Computed values

Task: estimate the HSE result for ZnMn3C (Pm-3m, #221).
Answer: unit cell volume 67.25 Å³, number of atoms in the cell 5 and volume per atom 13.45 Å³

Q: What does MS-B86bl give for SnCdAu2Se4 (I-42m, #121)?
A: The cell volume V (16 atoms) is 445.4 Å³.

Q: What does r²SCAN give for Pt3Ru2V4 (I4/mmm, #139)?
A: The unit cell volume is 253.8 Å³ and the number of atoms in the cell is 18.

Q: What does r²SCAN+rVV10 give for C10H8N2O7P2Sn3 (P-1, #2)?
A: The volume of the unit cell is 783.4 Å³ and the number of atoms in the cell is 64.

Q: What does HSE give for SrSiO3 (Pna2_1, #33)?
A: The cell volume is 343.2 Å³ and the number of formula units Z is 4.

Q: What does HSE give for ordered In0.25Ga0.75As (Amm2, #38)?
A: The cell volume V (16 atoms) is 388.8 Å³ and the volume per atom is 24.30 Å³.

Task: estimate the GFN1-xTB (tight binding) result for Si7C3 (Imm2).
Answer: unit cell volume 308.6 Å³ and number of atoms in the cell 20

Task: estimate the r²SCAN result for SnScO2 (R-3m, #166).
Answer: volume of the conventional unit cell (hexagonal axes, 12 atoms) 178.4 Å³ and volume per atom 14.87 Å³

Task: estimate the r²SCAN result for Sr3ZnIn2 (Cmmm).
Answer: unit cell volume (12 atoms) 385.9 Å³

Task: estimate the optB88-vdW result for In2Ag (P6_3/mmc, #194).
Answer: conventional cell volume (Z = 2) 143.4 Å³

Task: estimate the GGA-PBEsol result for ZrSnO4 (Cmmm).
Answer: volume of the unit cell (12 atoms) 150.3 Å³

Q: What does rev-vdW-DF2 give for double perovskite Ba2MgWO6 (Fm-3m)?
A: The unit cell volume (40 atoms) is 534.8 Å³ and the volume per atom is 13.37 Å³.